Formula; Space group; Theory; Result
potassium thioantimonate; R3c; PET-OMAD-S+D3(BJ) (machine-learned potential); conventional cell volume (hexagonal axes, Z = 6) 1253 Å³
VHf2WC4; Pmmm; r²SCAN; "conventional cell volume 88.35 Å³; number of atoms in the cell 8; volume per atom 11.04 Å³"
ScIn2N3; P3m1; r²SCAN; "conventional cell volume 1168 Å³; number of atoms in the cell 78"
HfTiSe4; P-1; rVV10; "conventional cell volume 289.6 Å³; number of atoms in the cell 12"
Co2PtAl3; Cmmm; r²SCAN; "conventional cell volume 148.5 Å³; number of formula units Z 2"
Mg2Sb3As; C2; rVV10; "conventional cell volume 361.8 Å³; number of formula units Z 2"
Mg3ZnO4; I4/mmm; r²SCAN; "conventional cell volume 301.1 Å³; number of formula units Z 4; volume per atom 9.410 Å³"
Pd2Ni5; C2/m; LDA; "conventional cell volume 159.1 Å³; number of atoms in the cell 14; volume per atom 11.36 Å³"
gamma-TiCu; P4/nmm; r²SCAN; "conventional cell volume 56.40 Å³; number of formula units Z 2"
orthorhombic La2TiO5; -; r²SCAN; "conventional cell volume (Z = 4) 495.7 Å³; volume per atom 15.49 Å³"
Zr8O2N7; P-3m1; r²SCAN; conventional cell volume (Z = 1) 206.4 Å³
KBiHgSe3; P21/m; r²SCAN+rVV10; conventional cell volume (Z = 2) 363.5 Å³